{"formula": "Y2ScCBi", "sg": "P4/mmm", "xc": "r2SCAN", "imaginary part of the interband dielectric function at 3 eV": 9.7, "imaginary part of the interband dielectric function at 5 eV": 7.6}
{"formula": "Sr3GeN", "sg": "Pm-3m", "xc": "r2SCAN+rVV10", "imaginary part of the interband dielectric function at 0.5 eV": 18, "imaginary part of the interband dielectric function at 0.75 eV": 15, "imaginary part of the interband dielectric function at 1 eV": 7.2, "imaginary part of the interband dielectric function at 1.25 eV": 3.8, "imaginary part of the interband dielectric function at 1.5 eV": 3.5, "imaginary part of the interband dielectric function at 2 eV": 1.4}
{"formula": "SnRhRuTi", "sg": "F-43m", "xc": "r2SCAN", "imaginary part of the interband dielectric function at 3 eV": 26, "imaginary part of the interband dielectric function at 5 eV": 9.7}
{"formula": "Al3Ca7N2", "sg": "Cmmm", "xc": "r2SCAN", "imaginary part of the interband dielectric function at 0.5 eV": 5.1, "imaginary part of the interband dielectric function at 0.75 eV": 6.5, "imaginary part of the interband dielectric function at 1 eV": 7.0, "imaginary part of the interband dielectric function at 1.25 eV": 5.9, "imaginary part of the interband dielectric function at 1.5 eV": 6.8, "imaginary part of the interband dielectric function at 2 eV": 8.9}